DFT results

MnLiSiO₄ (P2₁2₁2₁), element: Li
functional: PBEsol, with no atom moved
mean voltage for removing all the Li, by plain PBEsol: 3.44 V